Simulation summary

crystal	symmetry	theory	result
monoclinic Cu2SiS3	Cc	HSE06	volume per atom 17.7 Å³ per atom
AuGa₄La	No. 11	r2SCAN	real permittivity ε′ at 633 nm -10; optical dielectric constant (imaginary part, 633 nm) 26